DFT-r2SCAN run on CaMgIn₄S₈ (space group R3m) finished: conduction-band density-of-states effective mass = 0.15 m_0, effective DOS Nc (T = 300 K) = 1.5e+18 per cm³, energy separation between the two lowest conduction bands = 0.98 eV, hole effective mass mp* = 2.0 m_0, effective hole mass for density of states calculations = 1.8 m_0, valence-band effective DOS at 300 K = 6e+19 per cm³
DFT-r2SCAN run on RbLiZrF₆ (space group P3̄1c) finished: conduction-band density-of-states effective mass = 48 m_0, effective DOS Nc (T = 300 K) = 8.4e+21 per cm³, energy separation between the two lowest conduction bands = 0.00 eV, hole effective mass mp* = 22 m_0, effective hole mass for density of states calculations = 29 m_0, valence-band effective DOS at 300 K = 4e+21 per cm³
DFT-r2SCAN run on BaSiF6 (space group R-3m) finished: conduction-band density-of-states effective mass = 0.50 m_0, effective DOS Nc (T = 300 K) = 9e+18 per cm³, energy separation between the two lowest conduction bands = 1.25 eV, hole effective mass mp* = 3.5 m_0, effective hole mass for density of states calculations = 3.8 m_0, valence-band effective DOS at 300 K = 1.8e+20 per cm³
r2SCAN+rVV10 run on K₃AsS₃ (space group P2₁3) finished: conduction-band density-of-states effective mass = 20 m_0, effective DOS Nc (T = 300 K) = 2.2e+21 per cm³, energy separation between the two lowest conduction bands = 0.00 eV, hole effective mass mp* = 13 m_0, effective hole mass for density of states calculations = 16 m_0, valence-band effective DOS at 300 K = 1.5e+21 per cm³
DFT-r2SCAN run on K2CdPu3O12 (space group P2/c) finished: conduction-band density-of-states effective mass = 6.2 m_0, effective DOS Nc (T = 300 K) = 3.9e+20 per cm³, separation between the lowest conduction band and the next one of the same spin = 0.00 eV, energy offset to the CBM of the other spin channel = 0.19 eV, hole effective mass mp* = 46 m_0, effective hole mass for density of states calculations = 13 m_0
DFT-r2SCAN run on Na₈CmSi₆O₁₈ (space group R3̄m) finished: conduction-band density-of-states effective mass = 1.9 m_0, effective DOS Nc (T = 300 K) = 6.5e+19 per cm³, separation between the lowest conduction band and the next one of the same spin = 4.81 eV, energy offset to the CBM of the other spin channel = 3.08 eV, hole effective mass mp* = 6.7 m_0, effective hole mass for density of states calculations = 6.3 m_0
DFT-r2SCAN run on Tl3Y2CrS6 (space group C2/m) finished: conduction-band density-of-states effective mass = 2.4 m_0, effective DOS Nc (T = 300 K) = 9.5e+19 per cm³, separation between the lowest conduction band and the next one of the same spin = 0.12 eV, hole effective mass mp* = 0.41 m_0, effective hole mass for density of states calculations = 0.47 m_0, valence-band effective DOS at 300 K = 8.2e+18 per cm³
DFT-r2SCAN run on Sr₅Ga₂F₁₆ (space group Ccce) finished: conduction-band density-of-states effective mass = 0.57 m_0, effective DOS Nc (T = 300 K) = 1.1e+19 per cm³, energy separation between the two lowest conduction bands = 0.51 eV, hole effective mass mp* = 24 m_0, effective hole mass for density of states calculations = 13 m_0, valence-band effective DOS at 300 K = 1.2e+21 per cm³
DFT-r2SCAN run on Na2B2S5 (space group Pnma) finished: conduction-band density-of-states effective mass = 4.9 m_0, effective DOS Nc (T = 300 K) = 2.8e+20 per cm³, energy separation between the two lowest conduction bands = 0.00 eV, hole effective mass mp* = 3.3 m_0, effective hole mass for density of states calculations = 6.7 m_0, valence-band effective DOS at 300 K = 4.4e+20 per cm³
r2SCAN+rVV10 run on RbTl2SmBr6 (space group R3) finished: conduction-band density-of-states effective mass = 5.4 m_0, effective DOS Nc (T = 300 K) = 3.1e+20 per cm³, energy separation between the two lowest conduction bands = 0.08 eV, hole effective mass mp* = 2.7 m_0, effective hole mass for density of states calculations = 2.4 m_0, valence-band effective DOS at 300 K = 9.3e+19 per cm³
r2SCAN+rVV10 run on Rb₂CeY₂S₆ (space group C2/m) finished: conduction-band density-of-states effective mass = 35 m_0, effective DOS Nc (T = 300 K) = 5.3e+21 per cm³, energy separation between the two lowest conduction bands = 0.15 eV, hole effective mass mp* = 1.9 m_0, effective hole mass for density of states calculations = 5.4 m_0, valence-band effective DOS at 300 K = 3.1e+20 per cm³
r2SCAN+rVV10 run on Cu₂Ge₃Te₄ (space group C2/m) finished: conduction-band density-of-states effective mass = 0.55 m_0, effective DOS Nc (T = 300 K) = 1e+19 per cm³, energy separation between the two lowest conduction bands = 0.46 eV, hole effective mass mp* = 0.21 m_0, effective hole mass for density of states calculations = 0.44 m_0, valence-band effective DOS at 300 K = 7.4e+18 per cm³
DFT-r2SCAN run on Na₂(SH)I (space group P2₁/m) finished: conduction-band density-of-states effective mass = 0.32 m_0, effective DOS Nc (T = 300 K) = 4.5e+18 per cm³, energy separation between the two lowest conduction bands = 0.60 eV, hole effective mass mp* = 1.5 m_0, effective hole mass for density of states calculations = 3.5 m_0, valence-band effective DOS at 300 K = 1.6e+20 per cm³
r2SCAN+U run on gadolinite (Y₂Be₂FeSi₂O₁₀) finished: conduction-band density-of-states effective mass = 6.6 m_0, effective DOS Nc (T = 300 K) = 4.3e+20 per cm³, separation between the lowest conduction band and the next one of the same spin = 0.03 eV, effective hole mass for density of states calculations = 25 m_0, valence-band effective DOS at 300 K = 3.1e+21 per cm³, VB1–VB2 splitting in the spin channel of the VBM = 0.61 eV
r2SCAN+rVV10 run on C₅H₇N₃O₂ (space group P1̄) finished: conduction-band density-of-states effective mass = 3.8 m_0, effective DOS Nc (T = 300 K) = 1.9e+20 per cm³, energy separation between the two lowest conduction bands = 0.35 eV, hole effective mass mp* = 4.2 m_0, effective hole mass for density of states calculations = 5.9 m_0, valence-band effective DOS at 300 K = 3.6e+20 per cm³
r2SCAN+U run on Ni₂PtF₈ (space group C2/m) finished: conduction-band density-of-states effective mass = 5.7 m_0, effective DOS Nc (T = 300 K) = 3.4e+20 per cm³, separation between the lowest conduction band and the next one of the same spin = 0.05 eV, hole effective mass mp* = 12 m_0, effective hole mass for density of states calculations = 15 m_0, valence-band effective DOS at 300 K = 1.5e+21 per cm³
r2SCAN+U+rVV10 run on CsWBr₆ (space group C2/c) finished: conduction-band density-of-states effective mass = 5.4 m_0, effective DOS Nc (T = 300 K) = 3.2e+20 per cm³, separation between the lowest conduction band and the next one of the same spin = 0.03 eV, hole effective mass mp* = 4.6 m_0, effective hole mass for density of states calculations = 5.2 m_0, valence-band effective DOS at 300 K = 3e+20 per cm³
DFT-r2SCAN run on BaCu₈Mg₂V₆O₂₆ (space group Pm) finished: conduction-band density-of-states effective mass = 8.4 m_0, effective DOS Nc (T = 300 K) = 6.1e+20 per cm³, separation between the lowest conduction band and the next one of the same spin = 0.06 eV, energy offset to the CBM of the other spin channel = 0.07 eV, hole effective mass mp* = 3.2 m_0, effective hole mass for density of states calculations = 2.1 m_0
r2SCAN+rVV10 run on CsPbErCl₆ (space group P312) finished: conduction-band density-of-states effective mass = 2.4 m_0, effective DOS Nc (T = 300 K) = 9.4e+19 per cm³, energy separation between the two lowest conduction bands = 0.29 eV, hole effective mass mp* = 9.4 m_0, effective hole mass for density of states calculations = 8.9 m_0, valence-band effective DOS at 300 K = 6.6e+20 per cm³
r2SCAN+U run on La₂MnCrO₆ (space group P1̄) finished: conduction-band density-of-states effective mass = 2.1 m_0, effective DOS Nc (T = 300 K) = 7.5e+19 per cm³, separation between the lowest conduction band and the next one of the same spin = 0.25 eV, hole effective mass mp* = 1.6 m_0, effective hole mass for density of states calculations = 2.6 m_0, valence-band effective DOS at 300 K = 1e+20 per cm³
r2SCAN+rVV10 run on (NH₄)(N₃) (space group Pmna) finished: conduction-band density-of-states effective mass = 1.3 m_0, effective DOS Nc (T = 300 K) = 3.8e+19 per cm³, energy separation between the two lowest conduction bands = 0.44 eV, hole effective mass mp* = 4.8 m_0, effective hole mass for density of states calculations = 4.6 m_0, valence-band effective DOS at 300 K = 2.5e+20 per cm³
DFT-r2SCAN run on Ca₂CuO₂F₂ (space group I4/mmm) finished: conduction-band density-of-states effective mass = 2.6 m_0, effective DOS Nc (T = 300 K) = 1e+20 per cm³, separation between the lowest conduction band and the next one of the same spin = 4.69 eV, hole effective mass mp* = 0.46 m_0, effective hole mass for density of states calculations = 2.7 m_0, valence-band effective DOS at 300 K = 1.1e+20 per cm³
DFT-r2SCAN run on CuAu-type CuInS₂ finished: conduction-band density-of-states effective mass = 0.090 m_0, effective DOS Nc (T = 300 K) = 6.8e+17 per cm³, energy separation between the two lowest conduction bands = 1.88 eV, hole effective mass mp* = 0.92 m_0, effective hole mass for density of states calculations = 2.2 m_0, valence-band effective DOS at 300 K = 8.2e+19 per cm³; vs experiment: CuInS2 (roquesite, I-42d): hole mass 1.3 m_e (Hall effect)
r2SCAN+U run on AlTiW₂O₈ (space group P1̄) finished: conduction-band density-of-states effective mass = 5.0 m_0, effective DOS Nc (T = 300 K) = 2.8e+20 per cm³, separation between the lowest conduction band and the next one of the same spin = 0.24 eV, hole effective mass mp* = 13 m_0, effective hole mass for density of states calculations = 11 m_0, valence-band effective DOS at 300 K = 8.7e+20 per cm³
r2SCAN+rVV10 run on C₁₂H₁₅Cl₃NO₅P (space group P2₁) finished: conduction-band density-of-states effective mass = 15 m_0, effective DOS Nc (T = 300 K) = 1.4e+21 per cm³, energy separation between the two lowest conduction bands = 0.00 eV, hole effective mass mp* = 29 m_0, effective hole mass for density of states calculations = 13 m_0, valence-band effective DOS at 300 K = 1.1e+21 per cm³
DFT-r2SCAN run on AgAlS₂ (space group Pna2₁) finished: conduction-band density-of-states effective mass = 0.25 m_0, effective DOS Nc (T = 300 K) = 3.1e+18 per cm³, energy separation between the two lowest conduction bands = 1.18 eV, hole effective mass mp* = 2.5 m_0, effective hole mass for density of states calculations = 7.3 m_0, valence-band effective DOS at 300 K = 5e+20 per cm³
DFT-r2SCAN run on BaBi(BF₄)F₆ (space group Pnma) finished: conduction-band density-of-states effective mass = 2.1 m_0, effective DOS Nc (T = 300 K) = 7.8e+19 per cm³, energy separation between the two lowest conduction bands = 0.05 eV, effective hole mass for density of states calculations = 18 m_0, valence-band effective DOS at 300 K = 1.8e+21 per cm³, VB1–VB2 splitting = 0.00 eV
r2SCAN+U run on NiS₃O₉ (space group Cc) finished: conduction-band density-of-states effective mass = 6.0 m_0, effective DOS Nc (T = 300 K) = 3.7e+20 per cm³, separation between the lowest conduction band and the next one of the same spin = 0.04 eV, hole effective mass mp* = 6.4 m_0, effective hole mass for density of states calculations = 6.1 m_0, valence-band effective DOS at 300 K = 3.8e+20 per cm³
r2SCAN+rVV10 run on K5OBrCl2 (space group Immm) finished: conduction-band density-of-states effective mass = 0.45 m_0, effective DOS Nc (T = 300 K) = 7.6e+18 per cm³, energy separation between the two lowest conduction bands = 1.82 eV, hole effective mass mp* = 1.8 m_0, effective hole mass for density of states calculations = 6.9 m_0, valence-band effective DOS at 300 K = 4.5e+20 per cm³
r2SCAN+rVV10 run on TlPb₂PuCl₈ (space group Pmmm) finished: conduction-band density-of-states effective mass = 11 m_0, effective DOS Nc (T = 300 K) = 8.6e+20 per cm³, separation between the lowest conduction band and the next one of the same spin = 0.04 eV, energy offset to the CBM of the other spin channel = 1.26 eV, hole effective mass mp* = 9.6 m_0, effective hole mass for density of states calculations = 6.3 m_0
DFT-r2SCAN run on NaLi₂TiF₈ (space group P2/m) finished: conduction-band density-of-states effective mass = 8.9 m_0, effective DOS Nc (T = 300 K) = 6.6e+20 per cm³, separation between the lowest conduction band and the next one of the same spin = 2.85 eV, energy offset to the CBM of the other spin channel = 2.95 eV, hole effective mass mp* = 16 m_0, effective hole mass for density of states calculations = 11 m_0
r2SCAN+U+rVV10 run on Mg₃VCl₈ (space group R3̄m) finished: conduction-band density-of-states effective mass = 2.7 m_0, effective DOS Nc (T = 300 K) = 1.1e+20 per cm³, separation between the lowest conduction band and the next one of the same spin = 0.11 eV, hole effective mass mp* = 18 m_0, effective hole mass for density of states calculations = 9.5 m_0, valence-band effective DOS at 300 K = 7.4e+20 per cm³